Calculated properties

Task: estimate the r2SCAN result for Ba5 Ga2 Ge1 (I4/mcm, tetragonal).
Answer: energy above hull 32 meV/atom, cohesive energy 2.93 eV/atom, states at Fermi level 0.47 per eV per atom, unenhanced Sommerfeld coefficient 8.88 mJ/(mol K²) and density 4.77 g/cm³

Task: estimate the r2SCAN result for Ni3PtSi4 (P21/m).
Answer: energy above hull 6 meV/atom, cohesive energy 5.32 eV/atom, states at Fermi level 0.27 per eV per atom, unenhanced Sommerfeld coefficient 5.12 mJ/(mol K²), density 7.89 g/cm³ and formation energy with spin-orbit coupling -0.522 eV/atom

Q: What does r2SCAN give for Na4 O6 Sb1 Sc1 (C2, monoclinic)?
A: The isochoric heat capacity (50 K) is 25 J/(mol K), the isochoric heat capacity (100 K) is 91 J/(mol K), the isochoric heat capacity (200 K) is 191 J/(mol K), the isochoric heat capacity (298 K) is 239 J/(mol K), the isochoric heat capacity (600 K) is 282 J/(mol K) and the isochoric heat capacity (1000 K) is 293 J/(mol K).

Task: estimate the PBEsol+DMFT result for the (110) Mn5 Nb4 Zr1 surface (P4/mmm, tetragonal) (4.3 Å thick layer).
Answer: electronic heat capacity coefficient γ 80.59 mJ/(mol K²)

Task: estimate the r2SCAN result for Ga4 Pd1 Ru3 (Pmmm, orthorhombic).
Answer: energy above hull 2 meV/atom, cohesive energy 4.74 eV/atom, states at Fermi level 0.31 per eV per atom, unenhanced Sommerfeld coefficient 5.84 mJ/(mol K²) and density 10.46 g/cm³

Q: What does r2SCAN give for Ni1 Sn3 Y2 (Cm, monoclinic)?
A: The energy above hull is 85 meV/atom, the cohesive energy is 4.38 eV/atom, the states at Fermi level is 0.65 per eV per atom, the unenhanced Sommerfeld coefficient is 9.18 mJ/(mol K²), the density is 7.06 g/cm³ and the formation energy with spin-orbit coupling is -0.599 eV/atom.

Task: estimate the PBEsol+DMFT result for MnFeAl (P4/nmm).
Answer: electronic heat capacity coefficient γ 27.528 mJ/(mol K²)

Task: estimate the r2SCAN result for B4 Co5 Sc2 (Fmmm, orthorhombic).
Answer: energy above hull 32 meV/atom, cohesive energy 5.61 eV/atom, states at Fermi level 0.38 per eV per atom, unenhanced Sommerfeld coefficient 9.8 mJ/(mol K²) and density 6.25 g/cm³